1. monoclinic GeRh₂SiSr (Cm, #8): HSE volume of the unit cell 551.4 Å³, number of formula units Z 6
2. Cd2InTaO6 (R3): GGA-PBEsol volume of the unit cell (hexagonal axes, Z = 3) 374.8 Å³
3. tetragonal Ba₂F₂HgSe₂ (P4̄m2, #115): r²SCAN volume of the unit cell (Z = 1) 175.8 Å³, volume per atom 25.11 Å³
4. tetragonal CoMoNi₂ (P4/mmm, #123): MACE-MPA-0 (machine-learned potential) volume of the unit cell 47.20 Å³, number of atoms in the cell 4, volume per atom 11.80 Å³
5. monoclinic Ga₂Li₂Se₃Te (C2, #5): PBEsol+D3(BJ) volume of the unit cell (16 atoms) 378.2 Å³
6. trigonal RbSTl (P3m1, #156): r²SCAN+rVV10 volume of the unit cell 99.81 Å³, number of formula units Z 1
7. orthorhombic Ga₂InN₃ (Cmc2₁, #36): SevenNet-l3i5+D3(BJ) (machine-learned potential) volume of the unit cell 306.5 Å³, number of formula units Z 4
8. orthorhombic MnOsRu (Amm2, #38): r²SCAN volume of the unit cell 162.5 Å³, number of formula units Z 4, volume per atom 13.54 Å³